Simulation summary

When MoN₅Sr₅ [No. 12] is calculated with r2SCAN+rVV10, the net magnetic moment is 0.00 μB per formula unit. We ran r2SCAN meta-GGA on Si7B6O23 [Ima2] and found that its net magnetic moment is 0.00 μB per formula unit. When Co3Rh [Pmmn] is calculated with r2SCAN meta-GGA, the net magnetic moment is 6.45 μB per formula unit. When SSe₇Ti₂V₂ [No. 156] is calculated with DFT-LDA (remark: another spin order may be lower), the net magnetic moment is 1.35 μB per formula unit. We ran r2SCAN+U+rVV10 on Br₇Cs₃Mo [No. 8] and found that its net magnetic moment is 2.00 μB per formula unit. When CdCuO₄Sn₂ [No. 38] is calculated with r2SCAN meta-GGA (remark: another spin order may be lower), the net magnetic moment is 1.00 μB per formula unit. When Ca₅InSb₂ [No. 140] is calculated with r2SCAN+rVV10, the net magnetic moment is 0.3 μB per formula unit. When CrTe₆V₂ [No. 12] is calculated with r2SCAN+rVV10, the net magnetic moment is 5.17 μB per formula unit. We ran r2SCAN meta-GGA on B₄ThY [No. 71] and found that its net magnetic moment is 0.00 μB per formula unit. We ran r2SCAN+rVV10 on Sc2ZrC2 [R-3m] (remark: the magnetic order is undecided) and found that its net magnetic moment is 0.24 μB per formula unit. When AuSb₅Ti₃ [No. 193] is calculated with r2SCAN+rVV10 (remark: the magnetic order is undecided), the net magnetic moment is 0.73 μB per formula unit. When Y2Mo3Si4 [P21/c] is calculated with r2SCAN meta-GGA, the net magnetic moment is 0.00 μB per formula unit. We ran DFT (PBEsol) on MgMn₃Te₄ [No. 215] (remark: not the ground state) and found that its net magnetic moment is 15.00 μB per formula unit. We ran r2SCAN meta-GGA on GaO₃Tm [No. 165] (remark: 4f moments left out) and found that its net magnetic moment is 0.00 μB per formula unit. We ran r2SCAN meta-GGA on ScNiH6 [R-3m] and found that its net magnetic moment is 0.00 μB per formula unit. When Fe₃Pt [No. 166] is calculated with DFT (PBEsol), the net magnetic moment is 8.29 μB per formula unit. We ran r2SCAN meta-GGA on La2BN3 [P21] and found that its net magnetic moment is 0.00 μB per formula unit. When In₅Li₅Ni₃O₁₅Zn₂ [No. 5] is calculated with r2SCAN meta-GGA, the net magnetic moment is 0.00 μB per formula unit. When FeIr₈ [No. 139] is calculated with v2-sregTM, the net magnetic moment is 1.69 μB per formula unit. When Ag₂Co₂CuRh [No. 12] is calculated with DFT-LDA (remark: another spin order may be lower), the net magnetic moment is 4.06 μB per formula unit. When AlKP₂Rb₂ [No. 72] is calculated with r2SCAN+rVV10, the net magnetic moment is 0.00 μB per formula unit. When CrK₃O₄ [No. 121] is calculated with r2SCAN+U (remark: the magnetic order is undecided), the net magnetic moment is 0.00 μB per formula unit. We ran optB86b-vdW on I₂OTh [No. 160] and found that its net magnetic moment is 0.00 μB per formula unit. We ran r2SCANh on O₈Ti₃Zr [No. 3] and found that its net magnetic moment is 0.00 μB per formula unit.